DFT results

[r2SCAN+rVV10] rhombohedral rubidium niobium chloride (RbNbCl6) (R-3m), (11-20) face, t_film = 14.4 Å: surface energy = 0.12 J/m²
[r2SCAN meta-GGA] Mg2RuPtIn2 (P42/nnm), (100) surface: surface energy = 1.35 J/m²
[r2SCAN meta-GGA] orthorhombic V-W compound VW(021) surface (Cmmm): surface energy = 3.43 J/m²
[GGA-PBEsol] tetragonal Mn-Fe compound MnFe3(110) surface (P4/mmm), t_film = 5.9 Å (remark: doubtful): surface energy = 2.79 J/m²